DFT results

Q: What does DFT-r2SCAN give for tetragonal AlInPd2Ni2Ti2 [P-4m2]?
A: The mean Ti Bader volume is 10.0 Å3, the mean Ni Bader volume is 15.7 Å3, the mean Pd Bader volume is 20.2 Å3, the mean In Bader volume is 17.0 Å3 and the mean Al Bader volume is 7.3 Å3.

Q: What does r2SCAN+rVV10 give for monoclinic Sn2La6AsTe3 [C2/m]?
A: The mean La Bader volume is 24.7 Å3, the mean Sn Bader volume is 44.0 Å3, the mean As Bader volume is 37.8 Å3 and the mean Te Bader volume is 44.0 Å3.

Task: estimate the DFT-r2SCAN result for rhombohedral Sc3C2 [R-3c].
Answer: mean Sc Bader volume 11.4 Å3 and mean C Bader volume 21.0 Å3

Q: What does r2SCAN+U give for rhombohedral Pu2Cs3Cl9 [R-3c]?
A: The mean Cs Bader volume is 40.0 Å3, the mean Pu Bader volume is 20.7 Å3 and the mean Cl Bader volume is 34.8 Å3.

Task: estimate the DFT-r2SCAN result for Y5Tc2O12 [C2/m].
Answer: mean Y Bader volume 12.5 Å3, mean Tc Bader volume 9.7 Å3 and mean O Bader volume 13.8 Å3

Task: estimate the DFT-r2SCAN result for tetragonal Ga4Pt3CoY2 [P-4m2].
Answer: mean Y Bader volume 15.5 Å3, mean Co Bader volume 15.0 Å3, mean Pt Bader volume 25.2 Å3 and mean Ga Bader volume 14.4 Å3

Task: estimate the r2SCAN+rVV10 result for monoclinic TaFrCl6 [C2/c].
Answer: mean Fr Bader volume 39.7 Å3, mean Ta Bader volume 10.7 Å3 and mean Cl Bader volume 30.2 Å3

Task: estimate the DFT-r2SCAN result for tetragonal Sn4GaPt3La2 [P-4m2].
Answer: mean La Bader volume 23.4 Å3, mean Pt Bader volume 26.5 Å3, mean Ga Bader volume 19.4 Å3 and mean Sn Bader volume 21.0 Å3

Q: What does r2SCAN+rVV10 give for C21H13N3O2 [P-1]?
A: The mean C Bader volume is 9.9 Å3, the mean H Bader volume is 6.6 Å3, the mean O Bader volume is 17.1 Å3 and the mean N Bader volume is 11.6 Å3.

Task: estimate the r2SCAN+rVV10 result for C13H16AgBrN2 [P-1].
Answer: mean Ag Bader volume 25.2 Å3, mean C Bader volume 10.3 Å3, mean N Bader volume 11.0 Å3, mean H Bader volume 6.7 Å3 and mean Br Bader volume 37.6 Å3

Task: estimate the DFT-r2SCAN result for monoclinic Au2Pt3Ba8 [C2/m].
Answer: mean Ba Bader volume 38.8 Å3, mean Pt Bader volume 43.6 Å3 and mean Au Bader volume 57.9 Å3

Q: What does r2SCAN+rVV10 give for orthorhombic La3GeSb [Cmcm]?
A: The mean La Bader volume is 27.7 Å3, the mean Ge Bader volume is 34.5 Å3 and the mean Sb Bader volume is 43.6 Å3.

Task: estimate the DFT-r2SCAN result for orthorhombic Ag2Se [Cmcm].
Answer: mean Ag Bader volume 17.5 Å3 and mean Se Bader volume 22.7 Å3

Q: What does r2SCAN+rVV10 give for monoclinic Rb3CmAt6 [C2]?
A: The mean Rb Bader volume is 30.9 Å3, the ⟨V_Bader⟩(Cm) is 22.8 Å3 and the mean At Bader volume is 63.8 Å3.

Q: What does r2SCAN+rVV10 give for triclinic C14H9CuN6S [P-1]?
A: The mean Cu Bader volume is 13.4 Å3, the mean C Bader volume is 9.4 Å3, the mean N Bader volume is 15.6 Å3, the mean H Bader volume is 6.0 Å3 and the mean S Bader volume is 25.6 Å3.

Task: estimate the r2SCAN+rVV10 result for monoclinic Mg2AgNaBr6 [C2/c].
Answer: mean Na Bader volume 9.6 Å3, mean Ag Bader volume 20.2 Å3, mean Mg Bader volume 6.6 Å3 and mean Br Bader volume 41.4 Å3

Q: What does DFT-r2SCAN give for hexagonal ZnRuLa [P-62m]?
A: The mean La Bader volume is 21.1 Å3, the mean Ru Bader volume is 23.0 Å3 and the mean Zn Bader volume is 16.0 Å3.

Q: What does r2SCAN+U give for tetragonal Hf2Fe2Ca3SiO12 [I4_1/acd]?
A: The mean Ca Bader volume is 11.6 Å3, the mean Fe Bader volume is 9.6 Å3, the mean Hf Bader volume is 9.8 Å3, the mean Si Bader volume is 2.9 Å3 and the mean O Bader volume is 14.4 Å3.

Task: estimate the DFT-r2SCAN result for orthorhombic MoB2O6 [Ibam].
Answer: mean Mo Bader volume 10.4 Å3, mean B Bader volume 1.2 Å3 and mean O Bader volume 14.6 Å3

Task: estimate the r2SCAN+rVV10 result for Sc2TiTe4 [C2/m].
Answer: mean Sc Bader volume 11.8 Å3, mean Ti Bader volume 12.8 Å3 and mean Te Bader volume 39.2 Å3

Task: estimate the DFT-r2SCAN result for rhombohedral Ga2Pd3S2 [R-3m].
Answer: mean Pd Bader volume 16.8 Å3, mean Ga Bader volume 15.3 Å3 and mean S Bader volume 19.3 Å3

Q: What does DFT-r2SCAN give for VMoNi4 [C2/m]?
A: The mean V Bader volume is 9.4 Å3, the mean Mo Bader volume is 13.5 Å3 and the mean Ni Bader volume is 11.6 Å3.

Task: estimate the r2SCAN+rVV10 result for orthorhombic HgK2S2 [Pbcm].
Answer: mean K Bader volume 21.6 Å3, mean Hg Bader volume 30.5 Å3 and mean S Bader volume 35.9 Å3

Q: What does r2SCAN+rVV10 give for triclinic C5H13N3O4S [P-1]?
A: The mean C Bader volume is 7.7 Å3, the mean H Bader volume is 3.3 Å3, the mean O Bader volume is 18.5 Å3, the mean N Bader volume is 14.9 Å3 and the mean S Bader volume is 26.9 Å3.

Q: What does r2SCAN+rVV10 give for NbBi [Pmma]?
A: The mean Nb Bader volume is 17.7 Å3 and the mean Bi Bader volume is 32.7 Å3.

Q: What does DFT-r2SCAN give for Ni2Rh4IrPt2 [C2/m]?
A: The mean Ni Bader volume is 10.3 Å3, the mean Rh Bader volume is 13.8 Å3, the mean Ir Bader volume is 15.2 Å3 and the mean Pt Bader volume is 15.7 Å3.

Task: estimate the DFT-r2SCAN result for rhombohedral NpPa3K4N8 [R-3m].
Answer: mean K Bader volume 20.0 Å3, mean Pa Bader volume 17.6 Å3, mean Np Bader volume 17.1 Å3 and mean N Bader volume 16.7 Å3

Q: What does DFT-r2SCAN give for TiPtAuZn [F-43m]?
A: The mean Ti Bader volume is 9.4 Å3, the mean Pt Bader volume is 21.3 Å3, the mean Au Bader volume is 20.2 Å3 and the mean Zn Bader volume is 11.4 Å3.

Task: estimate the DFT-r2SCAN result for GdOCl [P4/nmm].
Answer: mean Gd Bader volume 15.1 Å3, mean O Bader volume 12.1 Å3 and mean Cl Bader volume 25.1 Å3

Q: What does r2SCAN+U give for trirutile MnSb2O6?
A: The mean Mn Bader volume is 9.4 Å3, the mean Sb Bader volume is 9.1 Å3 and the mean O Bader volume is 13.0 Å3.

Q: What does DFT-r2SCAN give for tetragonal CuRu3Sc4 [P4/mmm]?
A: The mean Sc Bader volume is 10.3 Å3, the mean Ru Bader volume is 23.6 Å3 and the mean Cu Bader volume is 18.9 Å3.

Q: What does DFT-r2SCAN give for BaIn2Sn2 [I4/mmm]?
A: The mean Ba Bader volume is 30.7 Å3, the mean In Bader volume is 29.1 Å3 and the mean Sn Bader volume is 34.2 Å3.